When KAlC in #194 is calculated with DFT-r2SCAN, the unit cell volume is 109.3 Å³, the number of atoms in the cell is 6 and the volume per atom is 18.21 Å³.